DFT results

Calculations on FeCo3Al4 (space group P4/mmm) with r2SCAN yield a vibrational entropy at 50 K of 4.0 J/(mol K), a vibrational entropy at 100 K of 29.6 J/(mol K), a vibrational entropy at 200 K of 104.8 J/(mol K), a vibrational entropy at 298 K of 168.0 J/(mol K), a vibrational entropy at 600 K of 296.0 J/(mol K) and a vibrational entropy at 1000 K of 396.0 J/(mol K).
With r2SCAN, we obtain for arsenopyrite-type FeSbS a vibrational entropy at 50 K of 3.6 J/(mol K), a vibrational entropy at 100 K of 17.4 J/(mol K), a vibrational entropy at 200 K of 48.6 J/(mol K), a vibrational entropy at 298 K of 73.2 J/(mol K), a vibrational entropy at 600 K of 121.8 J/(mol K) and a vibrational entropy at 1000 K of 159.3 J/(mol K).
With r2SCAN, we obtain for KBrF4 (space group I4/mcm) a vibrational entropy at 50 K of 25.8 J/(mol K), a vibrational entropy at 100 K of 69.6 J/(mol K), a vibrational entropy at 200 K of 140.4 J/(mol K), a vibrational entropy at 298 K of 190.8 J/(mol K), a vibrational entropy at 600 K of 288.6 J/(mol K) and a vibrational entropy at 1000 K of 363.6 J/(mol K).
With r2SCAN, we obtain for Bi(SeO3)Cl (space group Pnma) a vibrational entropy at 50 K of 25.2 J/(mol K), a vibrational entropy at 100 K of 64.8 J/(mol K), a vibrational entropy at 200 K of 127.2 J/(mol K), a vibrational entropy at 298 K of 173.4 J/(mol K), a vibrational entropy at 600 K of 266.4 J/(mol K) and a vibrational entropy at 1000 K of 339.6 J/(mol K).